DFT results

r2SCAN+rVV10 run on Cs2LiPaSe4 in P2/m finished: mean Bader charge on cesium atoms = 0.77 e, mean Bader charge on lithium atoms = 0.91 e, mean Bader charge on protactinium atoms = 2.18 e, mean Bader charge on selenium atoms = -1.16 e
r2SCAN+rVV10 run on PdSeBr3 in C2/c finished: mean Bader charge on palladium atoms = 0.43 e, mean Bader charge on selenium atoms = 0.38 e, mean Bader charge on bromine atoms = -0.27 e